First-principles data

hexagonal NbIrIn in P-62m was studied in DFT-r2SCAN, where its resistivity × MFP, worst axis equals 42.4 ×10⁻¹⁶ Ω m².

monoclinic YPtSi3 in P2/m was studied in DFT-r2SCAN, where its resistivity × MFP, worst axis equals 57.4 ×10⁻¹⁶ Ω m².

V-phase Sc2AlSi2 was studied in DFT-r2SCAN, where its resistivity × MFP, worst axis equals 23.4 ×10⁻¹⁶ Ω m².

La2PdGe3 in Pmm2 was studied in DFT-r2SCAN, where its resistivity × MFP, worst axis equals 44.9 ×10⁻¹⁶ Ω m².

Within DFT-r2SCAN, Zr5Fe4Ag in P4/mmm is found to have a resistivity × MFP, worst axis of 46.6 ×10⁻¹⁶ Ω m².

Within DFT-r2SCAN, Ce2PdSi3 in P6/mmm is found to have a resistivity × MFP, worst axis of 47.6 ×10⁻¹⁶ Ω m².

Within DFT-r2SCAN, tetragonal Ba3YZn4 in P4/mmm is found to have a resistivity × MFP, worst axis of 67.3 ×10⁻¹⁶ Ω m².

trigonal BaLaNi2P2 in P-3m1 was studied in DFT-r2SCAN, where its resistivity × MFP, worst axis equals 148 ×10⁻¹⁶ Ω m².

Within DFT-r2SCAN, Sr4Ca3Pd2 in C2/m is found to have a resistivity × MFP, worst axis of 77.4 ×10⁻¹⁶ Ω m².

Within DFT-r2SCAN, orthorhombic Ca2Zn3Ga in Fmmm is found to have a resistivity × MFP, worst axis of 16.5 ×10⁻¹⁶ Ω m².

monoclinic Ag2IrO4 in C2/m was studied in DFT-r2SCAN, where its resistivity × MFP, worst axis equals 50.9 ×10⁻¹⁶ Ω m² and its spin polarization of the current equals 14 %.

orthorhombic Pd3Cu2B in Cmmm was studied in DFT-r2SCAN, where its resistivity × MFP, worst axis equals 12.4 ×10⁻¹⁶ Ω m².

Within DFT-r2SCAN, Zr4CoCuAs2 in Pm is found to have a resistivity × MFP, worst axis of 67.4 ×10⁻¹⁶ Ω m².

Within DFT-r2SCAN, tetragonal TiVMn2 in P4/mmm is found to have a resistivity × MFP, worst axis of 10.1 ×10⁻¹⁶ Ω m² and a spin polarization of the current of -27 %.

Within r²SCAN+rVV10, monoclinic Y4ScSe7 in Cm is found to have a resistivity × MFP, worst axis of 391 ×10⁻¹⁶ Ω m².

FeNb4S8 in C2/m was studied in r²SCAN+rVV10, where its resistivity × MFP, worst axis equals 127 ×10⁻¹⁶ Ω m².

Within DFT-r2SCAN, orthorhombic Sc5In6 in Immm is found to have a resistivity × MFP, worst axis of 32.4 ×10⁻¹⁶ Ω m² and a spin polarization of the current of -26 %.

tetragonal BaRu2Ge2 in I4/mmm was studied in DFT-r2SCAN, where its resistivity × MFP, worst axis equals 32.7 ×10⁻¹⁶ Ω m².

trigonal Eu3O(OH)4 in P-3m1 was studied in r²SCAN+rVV10, where its resistivity × MFP, worst axis equals 915 ×10⁻¹⁶ Ω m² and its spin polarization of the current equals 76 %.

hexagonal PrRhIn in P-62m was studied in DFT-r2SCAN, where its resistivity × MFP, worst axis equals 24.1 ×10⁻¹⁶ Ω m².

Within DFT-r2SCAN, monoclinic V2Ru3Ir in P2/m is found to have a resistivity × MFP, worst axis of 16.3 ×10⁻¹⁶ Ω m².

monoclinic Fe2Co8Ni in C2/m was studied in DFT-r2SCAN, where its resistivity × MFP, worst axis equals 11.4 ×10⁻¹⁶ Ω m² and its spin polarization of the current equals 74 %.

Within r²SCAN+rVV10, tetragonal Sn5Sb4As in I4/mmm is found to have a resistivity × MFP, worst axis of 12.5 ×10⁻¹⁶ Ω m².

Within DFT-r2SCAN, orthorhombic CaYGa3 in Cmcm is found to have a resistivity × MFP, worst axis of 59.3 ×10⁻¹⁶ Ω m².

Within DFT-r2SCAN, SrCaCuSi3 in Fmmm is found to have a resistivity × MFP, worst axis of 117 ×10⁻¹⁶ Ω m².

Within r²SCAN+rVV10, tetragonal LaHfSb in I4/mmm is found to have a resistivity × MFP, worst axis of 79.4 ×10⁻¹⁶ Ω m².

Within DFT-r2SCAN, hexagonal Hf4GeSiC2 in P-6m2 is found to have a resistivity × MFP, worst axis of 15.6 ×10⁻¹⁶ Ω m².

BaZn2GaAl in I-4m2 was studied in DFT-r2SCAN, where its resistivity × MFP, worst axis equals 21.2 ×10⁻¹⁶ Ω m².

monoclinic Y4RhSeS2 in P2/m was studied in DFT-r2SCAN, where its resistivity × MFP, worst axis equals 28.5 ×10⁻¹⁶ Ω m².

tetragonal Sc3Rh2Sn in P4/mmm was studied in DFT-r2SCAN, where its resistivity × MFP, worst axis equals 22.8 ×10⁻¹⁶ Ω m².

La2In3Sn3 in Pmmm was studied in DFT-r2SCAN, where its resistivity × MFP, worst axis equals 16.2 ×10⁻¹⁶ Ω m².

Within DFT-r2SCAN, Sc12TiAl3 in P4/mmm is found to have a resistivity × MFP, worst axis of 49.9 ×10⁻¹⁶ Ω m² and a spin polarization of the current of 39 %.